Simulation summary

Hf₂CSb (P6₃/mmc) / DFT (PBEsol) / unit-cell volume: 135.4 Å³ / number of formula units Z: 2